Computed values

Crystal & Space group & Theory & Result \\
\hline
Sr2Pd3In2 & C2/m & DFT-r2SCAN & C11 76.4 GPa; C12 52.5 GPa; C13 44.0 GPa; C22 75.0 GPa; C23 56.9 GPa; C33 94.0 GPa \\
Ti2Pd3Pt & Cmmm & DFT-r2SCAN & C44 84.2 GPa; C55 109 GPa; C66 109 GPa \\
Ba3SrSb2O9 & P-3m1 & DFT-r2SCAN & C11 208 GPa; C12 71.6 GPa; C13 76.6 GPa; C33 168 GPa; C44 77.1 GPa; C14 -12.3 GPa \\
C5H8N10 & P21 & r2SCAN+rVV10 & C44 10.5 GPa; C55 6.5 GPa; C66 5.6 GPa; C15 1.2 GPa; C25 1.7 GPa; C35 4.4 GPa \\